[GGA-PBEsol] Ag2 As1 F1 O3 [C2/c], -4.5% uniaxial strain along [100]: largest Ag–ligand distance in the first coordination shell = 2.811 angstrom, average transverse strain = 2.594 %
[GGA-PBEsol] Ag2 Cu3 Ni1 Sn2 [Pm], +2% uniaxial strain along [001]: largest Ag–ligand distance in the first coordination shell = 3.061 angstrom, average transverse strain = -0.816 %